First-principles data

crystal  space group  system  functional  result  expt.
Ga2Pt2ScCa  P-3m1  on the lattice of SrScPt2Ga2  DFT-PBEsol  c-axis resistivity scaling figure of merit (ρ_0λ) 20.88 10⁻¹⁶ Ω m²  -
NiMg2  I4/mcm  -  DFT-PBEsol  c-axis resistivity scaling figure of merit (ρ_0λ) 21.46 10⁻¹⁶ Ω m²; Poisson's ratio (Hill) 0.291; longitudinal sound speed in the polycrystalline material 5.538 km s⁻¹; polycrystalline transverse sound velocity 3.004 km s⁻¹; Θ_D (elastic) 390.3 K  NiMg2 (P6222): Debye temperature 420 K (Ni-site Debye temperature only, from gamma-ray scattering, nuclear resonant photon scattering)
CaIrNiP2  I-4m2  -  DFT (r2SCAN)  c-axis resistivity scaling figure of merit (ρ_0λ) 11.49 10⁻¹⁶ Ω m²  -